Simulation summary

* Rb2Cd3Cl8 (rubidium cadmium chloride) (space group C2/m): HSE06 calculated band-gap energy 5.05 eV
* SrCaTiO4 (strontium calcium titanium oxide) (space group I4mm): HSE06 calculated band-gap energy 3.48 eV